Simulation summary

formula; symmetry; system; theory; remark; result
α-MoO3; Pnma; H interstitial (H(i)); r2SCAN+rVV10 with HSE06 band edges; further charges may be stable; FWHM at 300 K of the luminescence from hole capture by a centre of charge 0 0.47 eV
ordered ZnSe0.8S0.2; R3m; vanadium incorporated on the Zn sublattice, on the 3a site, fractional coordinates 0, 0, 0.2; r2SCAN with HSE06 band edges; -; FWHM at 300 K of the luminescence from hole capture by a centre of charge 0 0.36 eV
ordered Mg0.5Hg0.5O; R-3m; F incorporated on the O sublattice (F(O)); r2SCAN with HSE06 band edges; -; FWHM at 300 K of the luminescence from hole capture by a centre of charge 0 0.49 eV
BeCdGe2P4; I-4; Ge-on-Cd antisite defect (Ge(Cd)); r2SCAN with HSE06 band edges; further charges may be stable; FWHM at 300 K of the luminescence from hole capture by a centre of charge +1 0.29 eV
CaGeO3 wollastonite; -; Ge-on-Ca antisite defect (Ge(Ca)), Wyckoff position 2i (0.26, 0.43, 0.71); r2SCAN with HSE06 band edges; further charges may be stable; FWHM at 300 K of the luminescence from hole capture by a centre of charge +1 0.78 eV
AlV3O9; C2/c; Si on Al's site; r2SCAN with HSE06 band edges; further charges may be stable; FWHM at 300 K of the luminescence from hole capture by a centre of charge 0 0.54 eV
KNaS; Pnma; N incorporated on the S sublattice (N(S)); r2SCAN with HSE06 band edges; -; FWHM at 300 K of the luminescence from hole capture by a centre of charge -1 0.44 eV
Ca2Zr3O8; C2/m; Li incorporated on the Ca sublattice (Li(Ca)); r2SCAN with HSE06 band edges; further charges may be stable; full width at half maximum of the emission band at 300 K for electron capture at charge 0 0.73 eV
wolframite-type ScNbO4; -; vacant O site (Va(O)), 4g (0.28, 0.39, 0.06); r2SCAN with HSE06 band edges; further charges may be stable; FWHM at 300 K of the luminescence from hole capture by a centre of charge +1 0.66 eV
ZnSe2O5; Pbcn; Cl incorporated on the O sublattice (Cl(O)), Wyckoff 4c, x = 0, y = 0.43, z = 0.25; r2SCAN with HSE06 band edges; further charges may be stable; FWHM at 300 K of the luminescence from hole capture by a centre of charge -1 0.61 eV
Nd(SO4)(OH); P21/c; N on O's site, site 4e at 0.2 0.07 0.95; r2SCAN with HSE06 band edges; -; full width at half maximum of the emission band at 300 K for electron capture at charge 0 0.84 eV
BaAu2O4; I41/a; Au-on-Ba antisite defect (Au(Ba)); r2SCAN with HSE06 band edges; further charges may be stable; FWHM at 300 K of the luminescence from hole capture by a centre of charge -1 0.30 eV
Y6WO12; R-3; Mg incorporated on the Y sublattice (Mg(Y)); r2SCAN with HSE06 band edges; further charges may be stable; full width at half maximum of the emission band at 300 K for electron capture at charge 0 0.73 eV
ordered Hg0.5Zn0.5Se; I-42d; Ni incorporated on the Zn sublattice (Ni(Zn)); r2SCAN+rVV10 with HSE06 band edges; -; full width at half maximum of the emission band at 300 K for electron capture at charge +1 0.25 eV
dolomite-type MgSn(BO3)2; -; O self-interstitial (O(i)); r2SCAN with HSE06 band edges; further charges may be stable; FWHM at 300 K of the luminescence from hole capture by a centre of charge -2 0.75 eV
TaI2Cl2; Immm; vacant Cl site (Va(Cl)); r2SCAN+rVV10 with HSE06 band edges; -; FWHM at 300 K of the luminescence from hole capture by a centre of charge 0 0.30 eV
β-CaB4O7; -; Be incorporated on the B sublattice (Be(B)), 4b (0.25, 0.82, 0.02); r2SCAN with HSE06 band edges; further charges may be stable; full width at half maximum of the emission band at 300 K for electron capture at charge 0 0.94 eV
kyanite (Al2SiO5); -; N incorporated on the O sublattice (N(O)), Wyckoff position 2i (0.26, 0.5, 0.72); DFT-HSE06; -; full width at half maximum of the emission band at 300 K for electron capture at charge 0 0.88 eV
CaMg3SiN4; I41/a; vacant Si site (Va(Si)); r2SCAN with HSE06 band edges; further charges may be stable; FWHM at 300 K of the luminescence from hole capture by a centre of charge -1 0.59 eV
Zn3SeS2; Cc; S vacancy, site 4a at 0.39 0.25 0.63; r2SCAN with HSE06 band edges; further charges may be stable; full width at half maximum of the emission band at 300 K for electron capture at charge +1 0.59 eV